Simulation summary

When a neutral Al monovacancy (next to 6 Al and 6 Zr) in Al₂Zr₃HfC₂ (P3m1, trigonal) (32-atom cell, from the pure elements) is calculated with optB88-vdW (remark: doubtful: it includes the strain energy of another functional's geometry), the formation energy E_f is 2.62 eV.

When a neutral O monovacancy in Sc₂CaO₄ (Pnma, orthorhombic) (site 4c at 0.08 0.25 0.58, O-rich) is calculated with DFT (r2SCAN), the formation energy E_f is 7.10 eV.

When a neutral Si vacancy (site 5 of 5) in SiGe (Imm2) (32-atom cell, Ge-rich) is calculated with DFT (PBEsol), the formation energy E_f is 2.72 eV.

When a neutral Bi monovacancy in W₂Bi₂O₉ (Pbcn, orthorhombic) (Bi-rich) is calculated with DFT (r2SCAN), the formation energy E_f is 6.48 eV.

We ran mBEEF on a neutral N monovacancy (3-fold site) in HPN₂ (P2₁2₁2₁, orthorhombic) (32-atom cell, from the pure elements) (remark: doubtful: it includes the strain energy of another functional's geometry) and found that its formation energy E_f is 3.23 eV.

When neutral Sb on the P site (site 2 of 3) in Ga₇P₃As₂Sb₂ (Cm, monoclinic) (42-atom cell, from the pure elements) is calculated with hybrid DFT (HSE06) (remark: doubtful: it includes the strain energy of another functional's geometry), the formation energy E_f is 0.50 eV.

When a neutral Se vacancy in PbSe2 (I4/mcm) (Se-rich) is calculated with r²SCAN+rVV10, the formation energy E_f is 0.64 eV.

We ran DFT (r2SCAN) on a neutral H interstitial in TiSiC₂ (P4̄m2, tetragonal) (32-atom cell, from the pure elements) and found that its formation energy E_f is 0.84 eV.

When a neutral Sn monovacancy (site 2 of 2) in PtSn₂TiSe₈ (P3m1, trigonal) (36-atom cell, from the pure elements) is calculated with SevenNet-l3i5 (machine-learned potential) (remark: doubtful: it includes the strain energy of another functional's geometry), the formation energy E_f is 3.14 eV.

We ran r²SCAN+D4 on a neutral P monovacancy in Ag₃PSe₄ (P4̄3n, cubic) (32-atom cell, from the pure elements) (remark: doubtful: the cell's symmetry or starting geometry may have kept it from a lower structure) and found that its formation energy E_f is 3.02 eV.

When a neutral La monovacancy (site 2 of 2) in Al₂TiLa₃O₉ (Cmmm, orthorhombic) (30-atom cell, from the pure elements) is calculated with DFT (r2SCAN), the formation energy E_f is 6.08 eV.

We ran DFT (r2SCAN) on a neutral Sn monovacancy in shandite Sn₂Co₃S₂ (site 3a at 0 0 0, Sn-rich) and found that its formation energy E_f is 2.04 eV.